Computed values

Formula & Space group & Method & Result \\
\hline
CaSnSi4O10 & P4/ncc & r2SCAN meta-GGA & electric field gradient Vzz at Ca -0.86 ×10²¹ V/m²; EFG asymmetry parameter η at the Ca site 0.00; magnitude of the Ca quadrupole coupling constant 0.852 MHz; highest nuclear quadrupole resonance frequency of calcium 0.182 MHz; electric field gradient Vzz at Sn -7.43 ×10²¹ V/m²; EFG asymmetry parameter η at the Sn site 0.00 \\
tetragonal ordered LaPd2Sb1.5P0.5 & P-4m2, no. 115 & r2SCAN meta-GGA & electric field gradient Vzz at La -1.59 ×10²¹ V/m²; EFG asymmetry parameter η at the La site 0.81; magnitude of the La quadrupole coupling constant 7.91 MHz; highest nuclear quadrupole resonance frequency of lanthanum 1.58 MHz; electric field gradient Vzz at P -4.74 ×10²¹ V/m²; EFG asymmetry parameter η at the P site 0.00 \\